Computed values

At the HSE06 + SOC level, the AlSb0.125P0.875–Ga0.8125Al0.1875As heterointerface, pseudomorphic on GaAs(001) shows a conduction-band offset (Ga0.8125Al0.1875As minus AlSb0.125P0.875) of 0.365 eV, a valence-band offset (AlSb0.125P0.875 minus Ga0.8125Al0.1875As) of -0.434 eV, a theoretical bandgap of AlSb0.125P0.875 of 1.603 eV and a theoretical bandgap of Ga0.8125Al0.1875As of 1.534 eV.